Calculated properties

With DFT (r2SCAN), we obtain for Cu3VO6 (Cmc21) a nearest neighbours (V–O) of 1.66 Å and a nearest neighbours (Cu–O) of 1.83 Å. Calculations on SrNi3Ge2 (P63/mmc) with DFT (r2SCAN) yield a nearest neighbours (Ni–Ge) of 2.34 Å, a nearest neighbours (Ni–Ni) of 2.53 Å and a nearest neighbours (Sr–Ge) of 3.20 Å. Calculations on orthorhombic Zr3GaN (Cmcm) with DFT (r2SCAN) yield a nearest neighbours (Zr–N) of 2.27 Å and a nearest neighbours (Zr–Ga) of 2.81 Å. With r²SCAN+U, we obtain for trigonal Ni2PdF6 (P-31m) a nearest neighbours (Ni–F) of 2.00 Å and a nearest neighbours (Pd–F) of 2.19 Å. Calculations on monoclinic Ba2Cu2NpS5 (C2/m) with DFT (r2SCAN) yield a nearest neighbours (Cu–S) of 2.30 Å, a nearest neighbours (Np–S) of 2.67 Å and a nearest neighbours (Ba–S) of 3.08 Å. Calculations on SrAl2O4 (C2) with DFT (r2SCAN) yield a nearest neighbours (Al–O) of 1.74 Å and a nearest neighbours (Sr–O) of 2.51 Å. With r²SCAN+rVV10, we obtain for trigonal Hg2MnTe3 (P3m1) a nearest neighbours (Mn–Te) of 2.72 Å and a nearest neighbours (Hg–Te) of 2.81 Å. Calculations on monoclinic C6H20Cl2N4O4S (C2/c) with r²SCAN+rVV10 yield a nearest neighbours (H–N) of 1.03 Å, a nearest neighbours (C–H) of 1.08 Å, a nearest neighbours (N–N) of 1.45 Å, a nearest neighbours (O–S) of 1.48 Å and a nearest neighbours (C–Cl) of 1.78 Å. Calculations on hexagonal ScNi3 (P6_3/mmc) with DFT (r2SCAN) yield a nearest neighbours (Ni–Ni) of 2.45 Å and a nearest neighbours (Sc–Ni) of 2.64 Å. Calculations on tetragonal Sc2RuPt (P4/mmm) with DFT (r2SCAN) yield a nearest neighbours (Sc–Pt) of 2.80 Å and a nearest neighbours (Sc–Ru) of 2.80 Å. Calculations on cubic SrLa3Mn4O12 (Im-3m) with r²SCAN+U yield a nearest neighbours (Mn–O) of 1.94 Å, a nearest neighbours (La–O) of 2.71 Å and a nearest neighbours (Sr–O) of 2.79 Å. With DFT (r2SCAN), we obtain for orthorhombic Er2Al (Pnma) a nearest neighbours (Er–Al) of 3.02 Å. With DFT (r2SCAN), we obtain for monoclinic Y8NiAu2 (C2/m) a nearest neighbours (Y–Au) of 2.86 Å and a nearest neighbours (Y–Ni) of 2.90 Å. With DFT (r2SCAN), we obtain for cubic YIrPdIn (F-43m) a nearest neighbours (Ir–In) of 2.90 Å, a nearest neighbours (Y–Ir) of 2.90 Å and a nearest neighbours (Y–Pd) of 2.90 Å. Calculations on Cu2AsF6 (C2/c) with r²SCAN+U+rVV10 yield a nearest neighbours (As–F) of 1.74 Å and a nearest neighbours (Cu–F) of 1.93 Å. With r²SCAN+rVV10, we obtain for TlCeMgS3 (Pnma) a nearest neighbours (Mg–S) of 2.40 Å, a nearest neighbours (Ce–S) of 2.88 Å and a nearest neighbours (Tl–S) of 3.02 Å.